Simulation summary

* MgCd$_{2}$Cl$_{6}$ in C2/m: rVV10 unit-cell volume 439.3 Å³, number of formula units Z 2
* Hf2NbTe2 in I4/mmm: optB88-vdW cell volume V (10 atoms) 251.0 Å³
* ordered Sn$_{0.5}$Ge$_{0.5}$SSe in P2/m: PBE+D3(BJ) unit-cell volume (6 atoms) 135.9 Å³, volume per atom 22.65 Å³
* Be$_{2}$Zn$_{3}$S$_{2}$Se$_{3}$ in R3m: r2SCAN unit cell volume (hexagonal axes, 30 atoms) 579.5 Å³
* KNbSe3 in R3m: revPBE cell volume V (hexagonal axes, Z = 3) 437.6 Å³, volume per atom 29.17 Å³
* LaYNi2Si4 in Amm2: r2SCAN unit cell volume (16 atoms) 273.1 Å³, volume per atom 17.07 Å³
* InAl$_{3}$AsSb$_{3}$ in Pm: r2SCAN cell volume V 233.0 Å³, number of formula units Z 1
* YMnNiGe$_{2}$ in I-4m2: r2SCAN volume of the conventional unit cell 169.3 Å³, number of atoms in the cell 10
* Co in Fm-3m: SevenNet-l3i5 (machine-learned potential) cell volume V 43.76 Å³, number of atoms in the cell 4
* arsenic triiodide (AsI$_{3}$) in R-3: r2SCAN+D4 cell volume (hexagonal axes, Z = 6) 951.8 Å³
* Sr$_{16}$Cu$_{7}$CoO$_{28}$ in P1: r2SCAN+U conventional cell volume 722.8 Å³, number of formula units Z 1
* NpCu2Ge2 in I4/mmm: MACE-MPA-0 (machine-learned potential) unit-cell volume 173.1 Å³, number of formula units Z 2, volume per atom 17.31 Å³
* Pd$_{12}$CuSn$_{3}$ in P4/mmm: MACE-MPA-0 (machine-learned potential) conventional cell volume (Z = 1) 259.5 Å³, volume per atom 16.22 Å³
* Zr$_{2}$CN in Pmma: rSCAN unit cell volume (8 atoms) 100.0 Å³
* MoIr7 in P-6m2: r2SCAN cell volume V (Z = 1) 114.7 Å³, volume per atom 14.33 Å³
* AgCdGaTe$_{3}$ in I-42d: r2SCAN+rVV10 cell volume 1516 Å³, number of atoms in the cell 48
* chlorine pentafluoride (ClF$_{5}$) in Cmc2$_{1}$: HSE06+D3(BJ) unit cell volume (Z = 4) 368.8 Å³
* Y9Ga5S21 in R3: r2SCAN conventional cell volume (hexagonal axes) 4456 Å³, number of atoms in the cell 210
* TiRhPtAu in Pmmm: PBEsol unit cell volume 59.62 Å³, number of atoms in the cell 4, volume per atom 14.90 Å³
* 1T-platinum ditelluride: LDA cell volume V 71.38 Å³, number of formula units Z 1, volume per atom 23.79 Å³
* Nb$_{2}$HgZn$_{2}$Al$_{2}$Si$_{2}$ in Cmcm: r2SCAN volume of the unit cell 2354 Å³, number of atoms in the cell 144
* ScF3 in P-3m1: PET-OMat-S+D3(BJ) (machine-learned potential) conventional cell volume 48.84 Å³, number of formula units Z 1, volume per atom 12.21 Å³
* Li$_{2}$AgPd in Fm-3m: RPBE unit-cell volume (Z = 4) 243.8 Å³
* MnRhO$_{2}$(SeO$_{3}$) in P-1: r2SCAN+U+rVV10 volume of the unit cell 190.4 Å³, number of formula units Z 2